Calculated properties

MgS [P63mc], started as P63mc by PET-OMAD-S (machine-learned potential) => entropy at 298.15 K 53.24 J/(mol K) [measured: MgS (Fm-3m): standard entropy 50 J/(mol K) (298 K)]
MoNi2 [P6/mmm, #191] by GGA-PBEsol => entropy at 298.15 K 85.47 J/(mol K)
CaBe2P2 [P-3m1] by r²SCAN => entropy at 298.15 K 92.85 J/(mol K)
ordered Sc0.5Al0.5N [P4/nmm, #129] by r²SCAN => entropy at 298.15 K 29.02 J/(mol K)
InAlO3 [P63/mmc, #194] by GGA-PBEsol => entropy at 298.15 K 80.40 J/(mol K)
tetragonal lanthanum fluoride selenide (LaSeF) by r²SCAN => entropy at 298.15 K 101.40 J/(mol K)
CaMg2P2 [P-3m1, #164] by PET-OMAD-S (machine-learned potential) => entropy at 298.15 K 129.20 J/(mol K)
RuRh [P-6m2, #187] by PET-OMAD-S (machine-learned potential) => entropy at 298.15 K 57.06 J/(mol K)